Simulation summary

Calculations on MnTi3S6 (R-3) with HSE06 hybrid DFT yield a theoretical band gap of 0.36 eV. Experimentally, Tl3PS4 (Pnma) has a band gap of 2.2 eV (from P K emission and absorption edges, error 0.3 eV, X-ray emission and absorption). With RPBE, we obtain for Tl3PS4 (Pnma, #62) (remark: it relaxed far from the starting structure) a theoretical band gap of 2.46 eV.